Computed values

| Formula | Symmetry | Theory | Remark | Result |
|---|---|---|---|---|
| Y2NBr3 | C2/m | r²SCAN+D3 | - | volume of the conventional unit cell (24 atoms) 613.2 Å³; volume per atom 25.55 Å³ |
| orthorhombic MgZr3 | Fmmm, no. 69 | vdW-DF2 | - | volume of the unit cell (16 atoms) 375.5 Å³ |
| hexagonal Ga2CGe | P6_3/mmc, no. 194 | PBE | - | volume of the unit cell 117.6 Å³; number of atoms in the cell 8 |
| monoclinic Ag8GaAl2 | C2/m, no. 12 | r2SCAN | - | cell volume (22 atoms) 367.6 Å³ |
| monoclinic K2CuPdCl6 | P2_1, no. 4 | r²SCAN+rVV10 | - | volume of the conventional unit cell 486.2 Å³; number of formula units Z 2 |
| KNi2Al2SbSi2O12 | C2 | r²SCAN+U | - | unit cell volume (40 atoms) 500.0 Å³; volume per atom 12.50 Å³ |
| ScCu3In2O6 | P-3m1 | PBEsol | - | unit cell volume (12 atoms) 159.1 Å³ |
| monoclinic Ca3ZrSi2O9 | P2_1/c, no. 14 | B3LYP | - | unit cell volume 802.2 Å³; number of formula units Z 4; volume per atom 13.37 Å³ |
| Cs2Ag2CaCl6 | C2/m | r²SCAN+rVV10 | - | cell volume V 667.9 Å³; number of formula units Z 2; volume per atom 30.36 Å³ |
| trigonal TiVI6 | P-31m, no. 162 | r²SCAN+rVV10 | - | unit cell volume (8 atoms) 283.8 Å³ |
| alpha-TeO2 | P41212 | MACE-MPA-0 (machine-learned potential) | - | volume of the unit cell (12 atoms) 193.3 Å³ |
| YNbCS | R3m | PET-MAD-S 1.6 (machine-learned potential) | - | volume of the conventional unit cell (hexagonal axes) 190.5 Å³; number of formula units Z 3 |
| monoclinic Si3CO8 | C2, no. 5 | r2SCAN | - | unit cell volume 277.4 Å³; number of formula units Z 2 |
| LiCd2InSe4 | I-42m | PBEsol | - | volume of the conventional unit cell 431.3 Å³; number of atoms in the cell 16 |
| RhIr4Al5 | P4/mmm | PET-OMat-S (machine-learned potential) | - | unit cell volume 136.5 Å³; number of atoms in the cell 10 |
| orthorhombic Ba3Au3Ag2 | Cmcm, no. 63 | r²SCAN+D3(BJ)-ATM | - | unit cell volume 924.9 Å³; number of atoms in the cell 32; volume per atom 28.90 Å³ |
| YZrGe | I4/mmm | MACE-MPA-0 (machine-learned potential) | - | conventional cell volume 279.4 Å³; number of formula units Z 4 |
| rhombohedral AlBN2 | R3m, no. 160 | SevenNet-0 (machine-learned potential) | - | unit-cell volume (hexagonal axes) 98.62 Å³; number of formula units Z 3; volume per atom 8.218 Å³ |
| Fe2AgSe2 | I4/mmm | PET-OMat-S (machine-learned potential) | - | conventional cell volume 179.1 Å³; number of atoms in the cell 10; volume per atom 17.91 Å³ |
| rhombohedral Mg3In2O6 | R3m, no. 160 | r²SCAN+rVV10 | - | volume of the conventional unit cell (hexagonal axes, Z = 3) 417.4 Å³ |
| B2 PdAl | Pm-3m, no. 221 | EAM (force field) | - | conventional cell volume 32.17 Å³; number of formula units Z 1; volume per atom 16.09 Å³ |
| hexagonal TaVNb4N6 | P-62m, no. 189 | PBEsol | - | cell volume (Z = 1) 123.6 Å³; volume per atom 10.30 Å³ |
| gallium(III) antimonide | - | PET-OMAD-S (machine-learned potential) | - | conventional cell volume 228.1 Å³; number of atoms in the cell 8; volume per atom 28.51 Å³ |
| cubic MgZnAl4O8 | F-43m, no. 216 | PBE | - | volume of the conventional unit cell 545.7 Å³; number of formula units Z 4 |
| Sr3Sc2O5Te | P4/mmm | PBEsol | - | unit cell volume 186.1 Å³; number of atoms in the cell 11 |
| monoclinic Ba2SnPbO6 | C2/m, no. 12 | PBEsol | - | unit cell volume 296.8 Å³; number of formula units Z 2 |
| cubic NiMo | Pm-3m, no. 221 | MACE-MPA-0 (machine-learned potential) | - | cell volume V (Z = 1) 26.89 Å³; volume per atom 13.44 Å³ |
| monoclinic Ir3Ni2 | C2/m, no. 12 | PBEsol | - | cell volume V 127.2 Å³; number of atoms in the cell 10 |
| monoclinic PtNiGeSi | Pm, no. 6 | SCAN | - | volume of the unit cell (8 atoms) 111.2 Å³ |
| orthorhombic CaMn2O5 | Pmmn, no. 59 | r2SCAN | not the ground state | cell volume 166.8 Å³; number of formula units Z 2; volume per atom 10.42 Å³ |
| monoclinic In2GaSe3 | C2/m, no. 12 | rVV10 | - | unit cell volume (Z = 4) 688.2 Å³ |
| NaGa2PTe2 | Amm2 | HSEsol | - | unit cell volume (Z = 2) 317.9 Å³; volume per atom 26.49 Å³ |